First-principles data

DFT-r2SCAN gives ScGa2 (space group P6/mmm) a plasma frequency of 4.95 eV, a Fermi velocity v$_{F}$ (rms) of 6.71 ×10⁵ m/s, a bulk resistivity × electron mean free path of 14.2 ×10⁻¹⁶ Ω m², a lowest Drude plasma frequency of 4.43 eV, a largest principal plasma frequency of 5.85 eV and a product of bulk resistivity and mean free path (ρ$_{0λ}$) along the optimal axis of 11.2 ×10⁻¹⁶ Ω m².
DFT-r2SCAN gives monoclinic Ag$_{2}$Cu$_{2}$La$_{3}$ (space group C2/m, monoclinic) a plasma frequency of 2.94 eV, a Fermi velocity v$_{F}$ (rms) of 3.66 ×10⁵ m/s, a bulk resistivity × electron mean free path of 22.1 ×10⁻¹⁶ Ω m², a lowest Drude plasma frequency of 2.45 eV, a largest principal plasma frequency of 3.40 eV and a product of bulk resistivity and mean free path (ρ$_{0λ}$) along the optimal axis of 17.1 ×10⁻¹⁶ Ω m².
DFT-r2SCAN predicts that MnNi2Pd9 (space group P4/mmm) has a plasma frequency of 5.56 eV, a Fermi velocity v$_{F}$ (rms) of 3.98 ×10⁵ m/s, a bulk resistivity × electron mean free path of 8.93 ×10⁻¹⁶ Ω m², a lowest Drude plasma frequency of 5.39 eV, a largest principal plasma frequency of 5.64 eV and a product of bulk resistivity and mean free path (ρ$_{0λ}$) along the optimal axis of 8.33 ×10⁻¹⁶ Ω m².
DFT-r2SCAN predicts that ThRu2SiC (space group Cmcm) has a plasma frequency of 2.98 eV, a Fermi velocity v$_{F}$ (rms) of 3.89 ×10⁵ m/s, a bulk resistivity × electron mean free path of 22.7 ×10⁻¹⁶ Ω m², a lowest Drude plasma frequency of 2.40 eV, a largest principal plasma frequency of 3.70 eV and a product of bulk resistivity and mean free path (ρ$_{0λ}$) along the optimal axis of 15.5 ×10⁻¹⁶ Ω m².
DFT-r2SCAN gives ZrMn11B (space group P1) a plasma frequency of 0.85 eV, a Fermi velocity v$_{F}$ (rms) of 1.07 ×10⁵ m/s, a bulk resistivity × electron mean free path of 78.3 ×10⁻¹⁶ Ω m², a lowest Drude plasma frequency of 0.59 eV, a largest principal plasma frequency of 1.12 eV and a product of bulk resistivity and mean free path (ρ$_{0λ}$) along the optimal axis of 48.0 ×10⁻¹⁶ Ω m².
r²SCAN+rVV10 predicts that Nb2AuTe4 (space group P3m1) has a plasma frequency of 2.35 eV, a Fermi velocity v$_{F}$ (rms) of 3.29 ×10⁵ m/s, a bulk resistivity × electron mean free path of 30.0 ×10⁻¹⁶ Ω m², a lowest Drude plasma frequency of 1.99 eV, a largest principal plasma frequency of 2.51 eV and a product of bulk resistivity and mean free path (ρ$_{0λ}$) along the optimal axis of 24.5 ×10⁻¹⁶ Ω m².
DFT-r2SCAN predicts that tetragonal ZnPt$_{12}$Mg$_{3}$ (space group P4/mmm, tetragonal) has a plasma frequency of 5.78 eV, a Fermi velocity v$_{F}$ (rms) of 4.48 ×10⁵ m/s, a bulk resistivity × electron mean free path of 7.53 ×10⁻¹⁶ Ω m², a lowest Drude plasma frequency of 5.38 eV, a largest principal plasma frequency of 5.97 eV and a product of bulk resistivity and mean free path (ρ$_{0λ}$) along the optimal axis of 7.08 ×10⁻¹⁶ Ω m².
DFT-r2SCAN gives tetragonal AuPt$_{3}$Ca$_{2}$Ge$_{4}$ (space group P$\bar{4}$m2, tetragonal) a plasma frequency of 4.82 eV, a Fermi velocity v$_{F}$ (rms) of 6.70 ×10⁵ m/s, a bulk resistivity × electron mean free path of 14.8 ×10⁻¹⁶ Ω m², a lowest Drude plasma frequency of 2.53 eV, a largest principal plasma frequency of 5.63 eV and a product of bulk resistivity and mean free path (ρ$_{0λ}$) along the optimal axis of 10.9 ×10⁻¹⁶ Ω m².
DFT-r2SCAN gives orthorhombic Zn$_{8}$Ag$_{4}$Ge (space group Pmm2, orthorhombic) a plasma frequency of 6.51 eV, a Fermi velocity v$_{F}$ (rms) of 9.67 ×10⁵ m/s, a bulk resistivity × electron mean free path of 12.0 ×10⁻¹⁶ Ω m², a lowest Drude plasma frequency of 5.27 eV, a largest principal plasma frequency of 7.16 eV and a product of bulk resistivity and mean free path (ρ$_{0λ}$) along the optimal axis of 10.3 ×10⁻¹⁶ Ω m².
DFT-r2SCAN gives Y3Mg3Zn2Ga (space group P-62m) a plasma frequency of 3.01 eV, a Fermi velocity v$_{F}$ (rms) of 3.60 ×10⁵ m/s, a bulk resistivity × electron mean free path of 20.2 ×10⁻¹⁶ Ω m², a lowest Drude plasma frequency of 2.55 eV, a largest principal plasma frequency of 3.77 eV and a product of bulk resistivity and mean free path (ρ$_{0λ}$) along the optimal axis of 12.5 ×10⁻¹⁶ Ω m².
r²SCAN+U gives triclinic Mn$_{4}$O$_{7}$F (space group P1, triclinic) a plasma frequency of 0.30 eV, a Fermi velocity v$_{F}$ (rms) of 1.21 ×10⁵ m/s, a bulk resistivity × electron mean free path of 716 ×10⁻¹⁶ Ω m², a lowest Drude plasma frequency of 0.21 eV, a largest principal plasma frequency of 0.39 eV and a product of bulk resistivity and mean free path (ρ$_{0λ}$) along the optimal axis of 451 ×10⁻¹⁶ Ω m².
r²SCAN+rVV10 predicts that monoclinic PtY$_{4}$PTe$_{2}$ (space group P2/m, monoclinic) has a plasma frequency of 2.64 eV, a Fermi velocity v$_{F}$ (rms) of 3.53 ×10⁵ m/s, a bulk resistivity × electron mean free path of 26.5 ×10⁻¹⁶ Ω m², a lowest Drude plasma frequency of 2.22 eV, a largest principal plasma frequency of 2.91 eV and a product of bulk resistivity and mean free path (ρ$_{0λ}$) along the optimal axis of 22.1 ×10⁻¹⁶ Ω m².
DFT-r2SCAN gives orthorhombic Nb$_{3}$ZrB$_{4}$ (space group Pmm2, orthorhombic) a plasma frequency of 3.60 eV, a Fermi velocity v$_{F}$ (rms) of 4.92 ×10⁵ m/s, a bulk resistivity × electron mean free path of 19.9 ×10⁻¹⁶ Ω m², a lowest Drude plasma frequency of 2.80 eV, a largest principal plasma frequency of 4.46 eV and a product of bulk resistivity and mean free path (ρ$_{0λ}$) along the optimal axis of 13.7 ×10⁻¹⁶ Ω m².
DFT-r2SCAN gives tetragonal Cr$_{5}$B$_{3}$ (space group I4/mcm, tetragonal) a plasma frequency of 4.39 eV, a Fermi velocity v$_{F}$ (rms) of 3.10 ×10⁵ m/s, a bulk resistivity × electron mean free path of 8.33 ×10⁻¹⁶ Ω m², a lowest Drude plasma frequency of 4.19 eV, a largest principal plasma frequency of 4.76 eV and a product of bulk resistivity and mean free path (ρ$_{0λ}$) along the optimal axis of 7.41 ×10⁻¹⁶ Ω m².
DFT-r2SCAN gives Mg6Ni7Al16 (space group Fm-3m) a plasma frequency of 3.14 eV, a Fermi velocity v$_{F}$ (rms) of 4.31 ×10⁵ m/s and a bulk resistivity × electron mean free path of 23.5 ×10⁻¹⁶ Ω m².
DFT-r2SCAN predicts that NbNi15Si4 (space group P4/mmm) has a plasma frequency of 1.91 eV, a Fermi velocity v$_{F}$ (rms) of 2.88 ×10⁵ m/s, a bulk resistivity × electron mean free path of 39.7 ×10⁻¹⁶ Ω m², a lowest Drude plasma frequency of 1.14 eV, a largest principal plasma frequency of 2.20 eV and a product of bulk resistivity and mean free path (ρ$_{0λ}$) along the optimal axis of 29.6 ×10⁻¹⁶ Ω m².
DFT-r2SCAN predicts that orthorhombic Al$_{3}$Ga$_{8}$Ca$_{3}$ (space group Immm, orthorhombic) has a plasma frequency of 4.68 eV, a Fermi velocity v$_{F}$ (rms) of 7.20 ×10⁵ m/s, a bulk resistivity × electron mean free path of 17.6 ×10⁻¹⁶ Ω m², a lowest Drude plasma frequency of 3.84 eV, a largest principal plasma frequency of 5.33 eV and a product of bulk resistivity and mean free path (ρ$_{0λ}$) along the optimal axis of 14.8 ×10⁻¹⁶ Ω m².
r²SCAN+rVV10 predicts that La6Ir2AuTe3 (space group C2/m) has a plasma frequency of 2.55 eV, a Fermi velocity v$_{F}$ (rms) of 3.27 ×10⁵ m/s, a bulk resistivity × electron mean free path of 27.3 ×10⁻¹⁶ Ω m², a lowest Drude plasma frequency of 2.17 eV, a largest principal plasma frequency of 2.75 eV and a product of bulk resistivity and mean free path (ρ$_{0λ}$) along the optimal axis of 24.7 ×10⁻¹⁶ Ω m².
DFT-r2SCAN predicts that monoclinic AuCu$_{2}$Pt$_{8}$ (space group C2/m, monoclinic) has a plasma frequency of 3.51 eV, a Fermi velocity v$_{F}$ (rms) of 2.64 ×10⁵ m/s, a bulk resistivity × electron mean free path of 12.7 ×10⁻¹⁶ Ω m², a lowest Drude plasma frequency of 3.14 eV, a largest principal plasma frequency of 3.90 eV and a product of bulk resistivity and mean free path (ρ$_{0λ}$) along the optimal axis of 11.6 ×10⁻¹⁶ Ω m².
DFT-r2SCAN predicts that monoclinic Rh$_{2}$Sc$_{3}$Si$_{4}$ (space group C2/m, monoclinic) has a plasma frequency of 2.82 eV, a Fermi velocity v$_{F}$ (rms) of 3.09 ×10⁵ m/s, a bulk resistivity × electron mean free path of 20.9 ×10⁻¹⁶ Ω m², a lowest Drude plasma frequency of 1.81 eV, a largest principal plasma frequency of 3.26 eV and a product of bulk resistivity and mean free path (ρ$_{0λ}$) along the optimal axis of 14.5 ×10⁻¹⁶ Ω m².
DFT-r2SCAN gives tetragonal Sn$_{5}$IrSr (space group P4/mmm, tetragonal) a plasma frequency of 3.97 eV, a Fermi velocity v$_{F}$ (rms) of 7.26 ×10⁵ m/s, a bulk resistivity × electron mean free path of 23.9 ×10⁻¹⁶ Ω m², a lowest Drude plasma frequency of 3.78 eV, a largest principal plasma frequency of 4.06 eV and a product of bulk resistivity and mean free path (ρ$_{0λ}$) along the optimal axis of 22.9 ×10⁻¹⁶ Ω m².
DFT-r2SCAN gives CrV2S4 (space group C2/m) a plasma frequency of 0.19 eV, a Fermi velocity v$_{F}$ (rms) of 1.25 ×10⁵ m/s, a lowest Drude plasma frequency of 0.15 eV and a largest principal plasma frequency of 0.25 eV.
DFT-r2SCAN predicts that MgAg14In (space group Amm2) has a plasma frequency of 6.92 eV, a Fermi velocity v$_{F}$ (rms) of 10.6 ×10⁵ m/s, a bulk resistivity × electron mean free path of 11.9 ×10⁻¹⁶ Ω m², a lowest Drude plasma frequency of 6.73 eV, a largest principal plasma frequency of 7.05 eV and a product of bulk resistivity and mean free path (ρ$_{0λ}$) along the optimal axis of 11.7 ×10⁻¹⁶ Ω m².
DFT-r2SCAN gives orthorhombic Zn$_{4}$PtPd$_{2}$ (space group Cmmm, orthorhombic) a plasma frequency of 5.21 eV, a Fermi velocity v$_{F}$ (rms) of 7.60 ×10⁵ m/s, a bulk resistivity × electron mean free path of 14.7 ×10⁻¹⁶ Ω m², a lowest Drude plasma frequency of 4.11 eV, a largest principal plasma frequency of 5.71 eV and a product of bulk resistivity and mean free path (ρ$_{0λ}$) along the optimal axis of 12.3 ×10⁻¹⁶ Ω m².